Simulation summary

BaGeSiS₄ (P2₁/m, #11), Ga replacing Ge; r2SCAN+rVV10 with HSE06 band edges; transition level above valence band (+1/-1) 1.68 eV; transition level below conduction band (+1/-1) 1.72 eV
In2Te5(I) (Cc), Te vacancy, site 4a at 0.49 0.27 0.74; HSE06 (remark: further charges may be stable); transition level above valence band (+2/0) 0.10 eV; transition level below conduction band (+2/0) 1.43 eV; transition level above valence band (0/-2) 1.17 eV; transition level below conduction band (0/-2) 0.36 eV